Simulation summary

Formula; System; Theory; E_bind(Cu–vac) [eV]
orthorhombic tungsten monoboride; dilute Cu impurity; r2SCAN; -0.07